First-principles data

With DFT (r2SCAN), we obtain for Sr₂GeO₄ (space group Fddd) (-0.8% axial strain in the [100] direction) a maximum first-shell bond length around oxygen of 1.770 Å and an avg. transverse strain εT of 0.219 %.